First-principles data

When Mo6CoCu (space group Pm-3) is calculated with HISS (remark: doubtful), the maximum local spin moment is 2.370 Bohr magnetons.
When MgCr$_2$SnO$_6$ (space group R3, #146) (fixed MnCr$_2$SnO$_6$ cell) is calculated with r2SCAN, the maximum local spin moment is 2.623 Bohr magnetons.
When LiFeSn$_2$O$_6$ (space group R3, #146) is calculated with mBJ (remark: not the ground state), the maximum local spin moment is 4.172 Bohr magnetons.
When Sr$_2$CoO$_3$ (space group Immm, #71) (fixed Ca$_2$CoO$_3$ cell) is calculated with HSE06, the maximum local spin moment is 0.928 Bohr magnetons.
We ran rVV10 on RuAlCl$_6$ (space group R-3m, #166) (+1% uniaxial deformation along [0001]) (remark: not the ground state) and found that its maximum local spin moment is 0.746 Bohr magnetons, its total energy per atom referenced to zero strain is 0.595 meV per atom and its uniaxial tensile stress (negative in compression) is 0.632 GPa.
We ran HSE06 on CuCoP2O7 (space group C2) (at 4 GPa) and found that its maximum local spin moment is 2.734 Bohr magnetons.
We ran HSE06 on TiAlTa$_2$O$_8$ (space group P2, #3) and found that its maximum local spin moment is 0.837 Bohr magnetons.
We ran HISS on the Sc$_2$CrF$_8$(110) surface (space group C2/m, #12) (5.1 Å thin film) and found that its maximum local spin moment is 3.334 Bohr magnetons.